{"compound": "Eu2CdTl", "space_group": "Fm-3m, No. 225", "method": "DFT (r2SCAN)", "ε_2^inter(3 eV)": 7.8, "ε_2^inter(5 eV)": 4.4}